Calculated properties

According to DFT-PBEsol, Na3N [Pm-3m] has an elastic constant C44 of 7.10 GPa, a Poisson's ratio (Hill average) of 0.273, a longitudinal speed of sound in a polycrystal of 5.444 km/s, a transverse speed of sound in a polycrystal of 3.044 km/s and an elastic Debye temperature of 341.1 K.